Compound, Symmetry, Theory, Result
Mo3CrRh4, I4/mmm, r2SCAN, partial DOS of Mo 4d states at E_F per eV and Mo atom 0.59; partial DOS of Cr 3d states at E_F per eV and Cr atom 0.58; partial DOS of Rh 4d states at E_F per eV and Rh atom 0.33
Zr8MnGa2, Immm, r2SCAN, partial DOS of Zr 4d states at E_F per eV and Zr atom 0.73; partial DOS of Mn 3d states at E_F per eV and Mn atom 0.65; partial DOS of Ga 4s states at E_F per eV and Ga atom 0.022; partial DOS of Ga 4p states at E_F per eV and Ga atom 0.22